1. YScCu₂As₄(102) (space group P4mm), half a plane of As termination above Cu and, on the other side, half a plane of As termination above ScCu: r2SCAN mean surface energy 0.95 J/m², mean tensile surface stress averaged over directions 0.7 N/m